Calculated properties

Calculations on Ni7Ge in Fm-3m (+1.2% biaxial strain in the (001) plane) with PET-OMat-S (machine-learned potential) yield a cell volume per atom of 11 Å³/atom.

With r2SCAN, we obtain for Nd2Cu(SO4)2(TeO3)2 in P-1 a density of states effective mass for electrons of 19 m_e, an electron effective density of states (Nc) at 300 K of 2.1e+21 cm^-3, an energy difference from the first conduction band to the next with the same spin of 2.06 eV, a density-of-states mass m_d* for holes of 18 m_e, a 300 K effective density of valence-band states N_V of 2e+21 cm^-3 and an energy separation to the next valence band of the same spin of 0.22 eV.